crystal  space group  method  result
Cu2ZnGeTe3S  Cm, monoclinic  HSE06  cell volume V 401.8 Å³; number of formula units Z 2; volume per atom 25.11 Å³
Mn-Co-Ni-Al compound Mn8CoNi9Al18  C2/m, monoclinic  r2SCAN  volume of the conventional unit cell (72 atoms) 903.6 Å³; volume per atom 12.55 Å³
Ag-In compound AgIn3  Pmmn, orthorhombic  PBEsol  unit cell volume 183.2 Å³; number of formula units Z 2; volume per atom 22.90 Å³
HfNiGe (hafnium nickel germanide)  P6_3mc, hexagonal  r2SCAN  conventional cell volume (6 atoms) 92.56 Å³
Y3Si (yttrium silicide)  R-3m, rhombohedral  PBEsol  volume of the unit cell (hexagonal axes) 332.5 Å³; number of formula units Z 3; volume per atom 27.71 Å³
Zr-Zn-Ga compound Zr4ZnGa  I422, tetragonal  r2SCAN  volume of the unit cell (Z = 2) 241.6 Å³
BaAu2SiS4  I222, orthorhombic  HSE06  cell volume (16 atoms) 400.6 Å³
Zr-Ti-Sn-Al compound Zr3TiSnAl3  Pm, monoclinic  r²SCAN+D3(BJ)  cell volume 150.8 Å³; number of atoms in the cell 8; volume per atom 18.85 Å³
Ca3MgTe4  P-43m  PET-OMat-S (machine-learned potential)  cell volume V (Z = 1) 337.2 Å³
DyTm2Ru2GaGe2  Cmcm, orthorhombic  r2SCAN  unit cell volume (Z = 4) 630.1 Å³
Ir5Pt  P4/mmm  r2SCAN  cell volume V 86.32 Å³; number of atoms in the cell 6
Cs2Cu2ZrTe4 (cesium copper zirconium telluride)  C222, orthorhombic  HSE06  volume of the unit cell 626.3 Å³; number of atoms in the cell 18